Within DFT-r2SCAN, Fe2IrPt9 [P4/mmm] is found to have a states at the Fermi level of 0.91 per eV per atom. An As-on-Ge substitution (As_{Ge}) in AlTlGeS3 [#11] (at the chemical potential limit most favorable to the defect) was studied in r2SCAN with HSE06 band edges, where its formation energy with Fermi level in mid gap equals 1.20 eV.